{"formula": "C2HfSi", "sg": "P3m1", "xc": "PBEsol", "lowest optical phonon at the zone centre (negative if imaginary) [cm⁻¹]": 160.9, "mean linear thermal expansion coefficient at 300 K [10⁻⁶/K]": 2.830, "thermal expansion coefficient across the c axis at 300 K [10⁻⁶/K]": 5.535, "thermal expansion coefficient along the c axis at 300 K [10⁻⁶/K]": -2.579, "mean Grüneisen parameter at 300 K": 0.670, "heat capacity at constant pressure at 300 K [J/(mol K)]": 68.32}
{"formula": "MoGeSi", "sg": "P4/nmm", "xc": "PBEsol, harmonic, at constant volume", "harmonic heat capacity at 298 K by PBEsol [J/(mol K)]": 65.1}